DFT results

r²SCAN+rVV10 with HSE06 band edges predicts that V_Zn in Mg1 Se2 Zn1 in Pna21, #33 (at the chemical potential limit most favorable to the defect) (remark: further charges may be stable) has a formation energy E_f of the defect with charge +2 for a Fermi level at the top of the valence band of 1.39 eV, a formation energy E_f of the defect with charge 0 for a Fermi level at the top of the valence band of 2.54 eV, a formation energy E_f of the defect with charge -1 for a Fermi level at the top of the valence band of 3.03 eV and a formation energy E_f of the defect with charge -2 for a Fermi level at the top of the valence band of 4.58 eV.
r²SCAN with HSE06 band edges predicts that Li_Mg in Bi6 Mg1 O16 S2 in C2, #5 (at the chemical potential limit most favorable to the defect) has a formation energy E_f of the defect with charge +1 for a Fermi level at the top of the valence band of 0.47 eV, a formation energy E_f of the defect with charge 0 for a Fermi level at the top of the valence band of 1.07 eV and a formation energy E_f of the defect with charge -1 for a Fermi level at the top of the valence band of 2.02 eV.
r²SCAN with HSE06 band edges gives Cl_O in Ba1 O3 Sr2 in P-3m1, #164 (Wyckoff site 1b, x = 0, y = 0, z = 0.5, growth conditions minimizing the defect formation energy) (remark: further charges may be stable) a formation energy E_f of the defect with charge +1 for a Fermi level at the top of the valence band of -2.18 eV and a formation energy E_f of the defect with charge 0 for a Fermi level at the top of the valence band of 1.97 eV.
r²SCAN with HSE06 band edges gives Li_Al in Al1 K2 Li1 P2 in Ibam, #72 (at the chemical potential limit most favorable to the defect) (remark: further charges may be stable) a formation energy E_f of the defect with charge -1 for a Fermi level at the top of the valence band of 1.90 eV and a formation energy E_f of the defect with charge -2 for a Fermi level at the top of the valence band of 2.93 eV.
r²SCAN with HSE06 band edges gives V_N in Cu1 N2 P1 in I-42d, #122 (in equilibrium with the host's decomposition products) a formation energy E_f of the defect with charge -1 for a Fermi level at the top of the valence band of 4.41 eV and a formation energy E_f of the defect with charge -2 for a Fermi level at the top of the valence band of 8.15 eV.
r²SCAN with HSE06 band edges predicts that Pd vacancy in HoPdBi in F-43m (in the growth that favours it most) has a formation energy E_f of the defect with charge 0 for a Fermi level at the top of the valence band of 0.48 eV.
r²SCAN with HSE06 band edges predicts that Si_B in tetragonal LiBO2 (at the chemical potential limit most favorable to the defect) has a formation energy E_f of the defect with charge +1 for a Fermi level at the top of the valence band of -3.42 eV, a formation energy E_f of the defect with charge 0 for a Fermi level at the top of the valence band of 3.88 eV, a formation energy E_f of the defect with charge -1 for a Fermi level at the top of the valence band of 11.21 eV, a formation energy E_f of the defect with charge -2 for a Fermi level at the top of the valence band of 20.14 eV and a formation energy E_f of the defect with charge -3 for a Fermi level at the top of the valence band of 29.48 eV.
r²SCAN with HSE06 band edges gives N_O in Ag1 Ga1 O4 Zn2 in I-42m, #121 (in equilibrium with the host's decomposition products) (remark: further charges may be stable) a formation energy E_f of the defect with charge +1 for a Fermi level at the top of the valence band of 3.82 eV, a formation energy E_f of the defect with charge 0 for a Fermi level at the top of the valence band of 4.41 eV and a formation energy E_f of the defect with charge -1 for a Fermi level at the top of the valence band of 6.10 eV.
r²SCAN+rVV10 with HSE06 band edges predicts that Cl on Se's site in CuAlP2Se6 in R3 (site 9b at 0.01 0.35 0.15, in the growth that favours it most) has a formation energy E_f of the defect with charge +1 for a Fermi level at the top of the valence band of 0.31 eV and a formation energy E_f of the defect with charge -1 for a Fermi level at the top of the valence band of 2.19 eV.
r²SCAN with HSE06 band edges gives Mg_Sc in O12 Sc6 Te1 in R-3, #148 (at the chemical potential limit most favorable to the defect) (remark: further charges may be stable) a formation energy E_f of the defect with charge +1 for a Fermi level at the top of the valence band of 0.80 eV, a formation energy E_f of the defect with charge 0 for a Fermi level at the top of the valence band of 1.77 eV and a formation energy E_f of the defect with charge -1 for a Fermi level at the top of the valence band of 2.95 eV.
r²SCAN+rVV10 with HSE06 band edges gives Se on As's site in As2Se3 in Pnma (site 4c at 0.37 0.25 0.96, in the growth that favours it most) (remark: The perfect crystal gains by a distortion that a defect or a carrier set off in another calculation, so it is probably unstable at 0 K, and these numbers are for the undistorted form) a formation energy E_f of the defect with charge +1 for a Fermi level at the top of the valence band of 0.32 eV, a formation energy E_f of the defect with charge 0 for a Fermi level at the top of the valence band of 1.21 eV and a formation energy E_f of the defect with charge -1 for a Fermi level at the top of the valence band of 1.74 eV.
r²SCAN with HSE06 band edges predicts that V_Bi in Bi1 Ru1 Se1 in P21/c, #14 (at the chemical potential limit most favorable to the defect) has a formation energy E_f of the defect with charge 0 for a Fermi level at the top of the valence band of 2.60 eV and a formation energy E_f of the defect with charge -1 for a Fermi level at the top of the valence band of 3.24 eV.
r²SCAN with HSE06 band edges gives V_O in F1 Lu1 O3 Se1 in P21/m, #11 (2e position (0.08, 0.25, 0.47), grown under conditions most conducive to this defect) (remark: further charges may be stable) a formation energy E_f of the defect with charge +2 for a Fermi level at the top of the valence band of -1.67 eV, a formation energy E_f of the defect with charge +1 for a Fermi level at the top of the valence band of -0.40 eV and a formation energy E_f of the defect with charge 0 for a Fermi level at the top of the valence band of 1.68 eV.
r²SCAN+rVV10 with HSE06 band edges gives V_Sr in P1 Sr1 Te3 in P21/c, #14 (at the chemical potential limit most favorable to the defect) (remark: further charges may be stable) a formation energy E_f of the defect with charge +2 for a Fermi level at the top of the valence band of 1.98 eV, a formation energy E_f of the defect with charge 0 for a Fermi level at the top of the valence band of 1.75 eV, a formation energy E_f of the defect with charge -1 for a Fermi level at the top of the valence band of 2.41 eV and a formation energy E_f of the defect with charge -2 for a Fermi level at the top of the valence band of 3.10 eV.
r²SCAN with HSE06 band edges predicts that Hg_Ag in Ag1 Ga1 Hg2 S4 in I-42m, #121 (at the chemical potential limit most favorable to the defect) has a formation energy E_f of the defect with charge +1 for a Fermi level at the top of the valence band of -0.96 eV and a formation energy E_f of the defect with charge 0 for a Fermi level at the top of the valence band of 0.23 eV.
r²SCAN with HSE06 band edges gives Er_Bi in Bi2 Cl1 Er1 O4 in P4/mmm, #123 (at the chemical potential limit most favorable to the defect) (remark: further charges may be stable) a formation energy E_f of the defect with charge 0 for a Fermi level at the top of the valence band of 0.42 eV.